Computed values

compound  space group  case  functional  result
Ga$_5$InS$_6$  P3m1  In-site Pb (Pb$_\text{In}$), 1 in every 4 substituted  r2SCAN+D3(BJ)  substitution energy 1.99 eV
Bi$_2$CrZr$_4$  I4/mcm  -  r2SCAN  magnetisation 0.001 T; spin polarisation at Fermi level 50 %
ZnTi  P4/mmm  (101) facet, 13.5 Å slab  r2SCAN+rVV10  density of states within about 0.2 eV of the Fermi level 1.118 states/eV per atom
Zn$_2$Cd$_2$TeSe$_3$  C2  -  HSE06  theoretical least direct gap 1.73 eV